Simulation summary

Formula, Space group, Functional, Unit cell volume [Å³], Number of atoms in the cell
In2NP, "P3m1, trigonal", HSEsol, 157.4, 8